Q: What does r2SCAN give for ZrSn(BO3)2 in R-3, rhombohedral?
A: The principal EFG component Vzz at the Zr site is -1.89 ×10²¹ V/m², the asymmetry parameter of the electric field gradient at Zr is 0.00, the magnitude of CQ(Zr) is 8.03 MHz, the highest Zr NQR frequency is 2.41 MHz, the principal EFG component Vzz at the Sn site is -2.40 ×10²¹ V/m² and the asymmetry parameter of the electric field gradient at Sn is 0.00.

Q: What does r2SCAN give for Ni2Rh4Sn2B in I4/mmm, tetragonal?
A: The principal EFG component Vzz at the Ni site is 0.42 ×10²¹ V/m², the asymmetry parameter of the electric field gradient at Ni is 0.00, the magnitude of CQ(Ni) is 1.66 MHz, the highest Ni NQR frequency is 0.828 MHz, the principal EFG component Vzz at the Rh site is -5.44 ×10²¹ V/m² and the asymmetry parameter of the electric field gradient at Rh is 0.29.

Q: What does r2SCAN give for Cs2(NO2)(NO3) in Ima2, orthorhombic?
A: The principal EFG component Vzz at the Cs site is -1.97 ×10²¹ V/m², the asymmetry parameter of the electric field gradient at Cs is 0.09, the magnitude of CQ(Cs) is 0.163 MHz and the highest Cs NQR frequency is 0.035 MHz.

Task: estimate the r2SCAN result for ScInS2 in P63/mmc.
Answer: principal EFG component Vzz at the Sc site 0.159 ×10²¹ V/m², asymmetry parameter of the electric field gradient at Sc 0.00, magnitude of CQ(Sc) 0.846 MHz, highest Sc NQR frequency 0.181 MHz, principal EFG component Vzz at the In site -2.92 ×10²¹ V/m² and asymmetry parameter of the electric field gradient at In 0.00

Q: What does r2SCAN+rVV10 give for Ba2AgGa in R3m, rhombohedral?
A: The principal EFG component Vzz at the Ag site is 15.5 ×10²¹ V/m² and the asymmetry parameter of the electric field gradient at Ag is 0.00.

Task: estimate the r2SCAN+rVV10 result for Ca3MgBr6Cl2 in C2/m, monoclinic.
Answer: principal EFG component Vzz at the Mg site -0.34 ×10²¹ V/m², asymmetry parameter of the electric field gradient at Mg 0.65, magnitude of CQ(Mg) 1.64 MHz, highest Mg NQR frequency 0.459 MHz, principal EFG component Vzz at the Cl site -4.70 ×10²¹ V/m² and asymmetry parameter of the electric field gradient at Cl 0.72

Task: estimate the r2SCAN result for HfZrAsP in P63mc, hexagonal.
Answer: principal EFG component Vzz at the Hf site -7.42 ×10²¹ V/m², asymmetry parameter of the electric field gradient at Hf 0.00, magnitude of CQ(Hf) 604 MHz, highest Hf NQR frequency 130 MHz, principal EFG component Vzz at the Zr site -2.81 ×10²¹ V/m² and asymmetry parameter of the electric field gradient at Zr 0.00

Q: What does r2SCAN give for Fe2RhAu in I4/mmm?
A: The principal EFG component Vzz at the Fe site is 3.12 ×10²¹ V/m², the asymmetry parameter of the electric field gradient at Fe is 0.00 and the asymmetry parameter of the electric field gradient at Rh is 0.00.